- half-Heusler RuSbTa, 600 K: r2SCAN meta-GGA lattice thermal conductivity 11 W/(m K), isotopically pure lattice thermal conductivity 11 W/(m K), lattice thermal conductivity in 100 nm grains 7.2 W/(m K), lattice thermal diffusivity 5.2 mm²/s, isochoric heat capacity 2.10 MJ/(m³ K), heat capacity weighted anharmonic linewidth percent of frequency 1.1
- FeNi12Sb3 (P4/mmm): r2SCAN meta-GGA states at the Fermi level per eV per atom of its element (Fe 3d) 0.41, states at the Fermi level per eV per atom of its element (Ni 3d) 0.94, states at the Fermi level per eV per atom of its element (Sb 5s) 0.023, states at the Fermi level per eV per atom of its element (Sb 5p) 0.51
- TiPd2 (I4/mmm), (001) surface, 17.2 Å film: HSE06 hybrid DFT work function 4.61 eV
- FeHfNiZr (Amm2): HISS density of states within about 0.4 eV of the Fermi level 0.535 states/eV per atom
- CaAuGa6 (P4/mmm), (101) surface, ending in half a plane of Ca over Ga: r2SCAN meta-GGA work function 3.73 eV
- Rb3Mg2I2Br5 (I4/mmm): HSE06 hybrid DFT calculated band gap 4.09 eV
- CaGa2Li2Sc (P-3m1), (0001)-plane biaxial strain: +1.5%: DFT (PBEsol) lowest optical phonon at the zone centre (negative if imaginary) 87.15 cm⁻¹
- amorphous HfO2 covered by crystalline HfN, with 4.5 interfacial O atoms per nm²: r²SCAN with HSE06 band edges (remark: a learned potential made the glass; doubtful) hole barrier 4.08 eV
- SrVO3 (P-1): r²SCAN+U shifted to the HSE06 gap refractive index at long wavelengths 1.93, electronic permittivity 3.72, refractive index at 589 nm 1.98, birefringence at long wavelengths 0.161, birefringence at 589 nm 0.178, Abbe number 27
- diamond (C), Si–vacancy pair: HSE06 hybrid DFT transition level above valence band (+1/0) 0.12 eV, transition level below conduction band (+1/0) 5.19 eV, transition level above valence band (0/-1) 1.43 eV, transition level below conduction band (0/-1) 3.87 eV, transition level above valence band (-1/-2) 2.27 eV, transition level below conduction band (-1/-2) 3.04 eV
- NbRh5Ti6 (Immm): r2SCAN meta-GGA nearest neighbours (Ti–Rh) 2.64 Å, nearest neighbours (Ti–Nb) 2.69 Å
- MgMo2O2(PO4)2 (P-1), at 600 K: r²SCAN+U lattice thermal conductivity 3.1 W/(m K), isotopically pure lattice thermal conductivity 3.1 W/(m K), lattice thermal conductivity in 100 nm grains 2.8 W/(m K), lattice thermal diffusivity 1.0 mm²/s, isochoric heat capacity 3.02 MJ/(m³ K), heat capacity weighted anharmonic linewidth percent of frequency 4.1
- C8H6Br2Cu2N4 (P21/c): r²SCAN+rVV10 electron mass within layers 4.2 m_e, electron density of states mass 6.5 m_e, effective density of conduction states at 300 K 4.2e+20 per cm³, distance to the next conduction band 0.00 eV, hole mass 17 m_e, hole mass within layers 14 m_e
- CeGdS2 (R-3m): r2SCAN meta-GGA nearest neighbours (Gd–S) 2.80 Å, nearest neighbours (Ce–S) 2.89 Å
- MgN4Si2Zn (I-4): PET-OMAD-S+D3(BJ) (machine-learned potential) volume 10.2 Å³ per atom
- LaAg3(CN)6·3H2O (P63/mcm): r²SCAN+rVV10 electron effective mass 0.56 electron masses
- AgCs3H4 (Imm2): HSE06 hybrid DFT volume 26.0 Å³ per atom
- Ca2O6PtPu (C2/m): r2SCAN meta-GGA electron effective mass 14.00 electron masses
- Na3AgO2 (Ibam), O vacancy: DD-RSH-CAM (remark: further charges may be stable) transition level above valence band (+2/+1) 0.54 eV, transition level below conduction band (+2/+1) 3.04 eV, transition level above valence band (+1/0) 1.71 eV, transition level below conduction band (+1/0) 1.87 eV
- Pd2SiTi (Cmcm): r2SCAN meta-GGA mean Bader basin volume (Pd) 18.2 Å³, mean Bader basin volume (Ti) 10.6 Å³, mean Bader basin volume (Si) 12.4 Å³
- CrMn2O24P6V3 (P1): r²SCAN+U largest spin moment within a sphere 4.36 μB
- YMnB (P4/nmm): r²SCAN+rVV10 field gradient Vzz (B) 0.72 ×10²¹ V/m², field gradient's asymmetry (B) 0.00, quadrupole coupling size (B) 0.704 MHz, highest NQR line (B) 0.352 MHz
- C11H18INO6 (P21): r²SCAN+rVV10 electrons per atom (filled shells, N 2p) 3.8, band centre from the valence band top (filled shells, N 2p) -5.15 eV, electrons per atom (filled shells, I 5p) 5.0, band centre from the valence band top (filled shells, I 5p) -0.95 eV
- ordered Mg0.25Hg0.75Se (P-43m): r²SCAN with spin-orbit coupling split-off energy of the valence edge in r2SCAN 0.269 eV, spin splitting at the valence edge in r2SCAN 11 meV, spin splitting at the conduction edge in r2SCAN 0.000 meV, linear coefficient of the conduction edge's spin splitting in r2SCAN 0.00 eV Å, share of Rashba's pattern in the conduction edge's spins in r2SCAN 0.00 %